{"compound": "Rb2Cr2O7 (rubidium dichromate)", "space_group": "No. 14", "lab value": "Rb2Cr2O7 (phase not stated): refractive index 1.74 (at 589 nm, middle principal value)", "method": "r²SCAN shifted to the HSE06 gap", "RI (long-wavelength limit)": 1.85, "ε∞": 3.43, "589 nm refractive index": 1.91, "Δn (long-wavelength limit)": 0.095, "birefringence (λ = 589 nm)": 0.106, "reciprocal dispersive power": 19}
{"compound": "LiAlMo2O8", "space_group": "P-1", "method": "HSE06", "computed direct gap Eg^dir [eV]": 5.23, "computed band gap with SOC [eV]": 5.15}
{"compound": "strontium copper rhenium nitride (Sr2CuReN4)", "space_group": "No. 11", "method": "r²SCAN + spin-orbit coupling", "valence-band spin splitting [meV]": 0.00, "spin-splitting parameter α of the valence band [eV Å]": 0.00, "conduction-band spin splitting Δc [meV]": 0.00, "k-linear conduction-band spin-splitting coefficient [eV Å]": 0.00}
{"compound": "silver manganese fluoride (Ag3MnF6)", "space_group": "No. 14", "method": "r²SCAN+U", "C46 [GPa]": -2.4}
{"compound": "Sr-Pd-In compound Sr3PdIn3", "space_group": "No. 12", "method": "r²SCAN", "formation energy per atom [eV per atom]": -0.6}
{"compound": "Cs2Ca2AsSb", "space_group": "No. 99", "method": "PBEsol", "formation energy per atom [eV per atom]": -0.9}
{"compound": "Sc-Ir-In compound Sc3Ir2In", "space_group": "No. 123", "method": "r²SCAN", "remark": "metallic, and in good metals electrons carry most of the heat", "electronic contribution to the thermal conductivity at 300 K (Wiedemann–Franz law) [W/m·K]": 39, "Pugh's ratio B/G": 1.77, "longitudinal wave speed cL [km/s]": 4.59, "vt [km/s]": 2.60, "average acoustic velocity [km/s]": 2.90, "Debye temperature θD [K]": 325, "κ_min [W/m·K]": 0.77}
{"compound": "CoCuPt2NiAl5", "space_group": "No. 38", "method": "r²SCAN", "electronic DOS in a window of about ±0.4 eV centered on the Fermi energy [states/eV per atom]": 0.313, "spin polarization near EF [%]": -10.44, "Hill shear modulus [GPa]": 56.81, "VRH Young's modulus [GPa]": 153.6, "highest spin magnetic moment among all atomic sites [μ_B]": 1.038, "alloy formation enthalpy from the Amm2 parent compounds Co2Pt2NiAl5 and Cu2Pt2NiAl5 [meV per atom]": 0.081}
{"compound": "BaAgGa2Sn", "space_group": "Imm2", "method": "r²SCAN", "λ_dip (reflectance) [nm]": 510, "dip reflectance [%]": 51}
{"compound": "CrCl3 (chromium(III) chloride)", "space_group": "No. 12", "lab value": "formation enthalpy -560 kJ/mol (monoclinic)", "method": "BLYP", "remark": "it relaxed far from the starting structure", "formation energy per atom [eV per atom]": -1.2}
{"compound": "hexagonal perovskite Ba5Ta4O15", "system": "chlorine replacing oxygen, site 6i at 0.16 0.84 0.39", "method": "r²SCAN with HSE06 band edges", "remark": "further charges may be stable", "unpaired-spin count for q = +1": 0.00, "unpaired-spin count for q = 0": 1}
{"compound": "Pa2N3Cl", "space_group": "C2/m", "method": "r²SCAN+rVV10 shifted to the HSE06 gap", "RI at 589 nm (along a)": 2.60, "refractive index along the c axis at 589 nm": 2.91, "refractive index along the b axis at 589 nm": 2.92}
{"compound": "Mg-Ir-Li compound MgIrLi2", "space_group": "No. 139", "method": "LAK", "remark": "doubtful: it includes the strain energy of another functional's geometry", "formation energy per atom [eV per atom]": -0.2}
{"compound": "CaLa2SiN", "space_group": "No. 123", "method": "r²SCAN", "ħω_p [eV]": 3.36, "√⟨v_F²⟩ [×10⁵ m/s]": 4.94, "ρ0λ product [×10⁻¹⁶ Ω m²]": 22.0, "minimum plasma frequency [eV]": 3.27, "maximum Drude plasma frequency [eV]": 3.41, "ρ × λ (best axis) [×10⁻¹⁶ Ω m²]": 21.2}
{"compound": "a-Al2HfO5", "system": "fluorine interstitial defect", "method": "HSE06", "remark": "this method missed its lab check; a learned potential made the glass", "trap level σ over sites (vertical transition 0 → -1, energies from Ev) [eV]": 0.35}
{"compound": "cobalt gold selenide (CoAuSe2)", "space_group": "No. 166", "method": "r²SCAN + spin-orbit coupling", "remark": "The undoped crystal's own electrons and holes change the coefficient by 10 μV/K or more up to 10²⁰ per cm³ at 300 K, up to 10²⁰ at 600 K and up to 10²¹ at 900 K, and the second set's often at heavier doping and lower temperature too. Those values, of which some even have their sign reversed, hang on the overlap, and on giving electrons and holes the same relaxation time. r2SCAN can close a real gap. HSE06 gives these bands a gap of 0.36 eV", "intrinsic electrical conductivity in the a direction divided by the relaxation time at 300 K [×10¹⁸ per Ω m s]": 10, "intrinsic electrical conductivity in the a direction divided by the relaxation time at 600 K [×10¹⁸ per Ω m s]": 14, "intrinsic electrical conductivity in the a direction divided by the relaxation time at 900 K [×10¹⁸ per Ω m s]": 19, "intrinsic c-axis conductivity per unit relaxation time (σc/τ) at T = 300 K [×10¹⁸ per Ω m s]": 15, "intrinsic c-axis conductivity per unit relaxation time (σc/τ) at T = 600 K [×10¹⁸ per Ω m s]": 20, "intrinsic c-axis conductivity per unit relaxation time (σc/τ) at T = 900 K [×10¹⁸ per Ω m s]": 27}
{"compound": "lanthanum aluminum germanide (La2Al2Ge)", "space_group": "No. 63", "system": "temperature: 300", "method": "Boltzmann equation in r²SCAN+rVV10", "mean ratio of phonon line width to phonon frequency at 300 K (DFT-BTE, r2SCAN) [%]": 1.30, "ratio of coherence conductivity κc to total lattice thermal conductivity κL at 300 K (BTE with the r2SCAN functional) [%]": 2.00}
{"compound": "Hf3PdPt2In2Al", "space_group": "No. 38", "method": "r²SCAN", "C44 [GPa]": 74.6, "C55 [GPa]": 91.4, "C66 [GPa]": 91.3}
{"compound": "gadolinium thorium boride (GdThB8)", "space_group": "No. 65", "method": "r²SCAN", "gadolinium 5d occupation number per atom": 1.9, "gadolinium 5d band centre (filled states only, Fermi level at zero) [eV]": -3.97, "gadolinium 4f occupation number per atom": 7.1, "gadolinium 4f band centre (filled states only, Fermi level at zero) [eV]": -5.24, "thorium 6d occupation number per atom": 2.3, "thorium 6d band centre (filled states only, Fermi level at zero) [eV]": -4.47}
{"compound": "Sr2ZnTeS5", "space_group": "No. 36", "method": "r²SCAN", "largest electronic linear electro-optic coefficient r^el [pm/V]": 4.24}
{"compound": "Bi3AmS6", "space_group": "P21/m", "method": "r²SCAN+rVV10", "site-resolved magnetic moment (Am) [μ_B]": 5.92}
{"compound": "Ta-Ru-Ir-Zn compound TaRuIrZn", "space_group": "No. 216", "method": "r²SCAN", "CIE 1976 lightness": 78, "CIELAB red-green coordinate a*": 1, "CIELAB b* (+ yellow, − blue)": 5, "colour coordinate C* (CIELAB)": 5}
{"compound": "Rh-Cu-Ni compound Rh8CuNi", "space_group": "No. 129", "system": "2 + 2 superlattice", "method": "PBEsol", "formation energy per atom [eV per atom]": 0.0}
{"compound": "Ir-Zn compound IrZn13", "space_group": "No. 12", "method": "r²SCAN", "⟨q_Bader⟩(Ir) [e]": -1.30, "⟨q_Bader⟩(Zn) [e]": 0.10}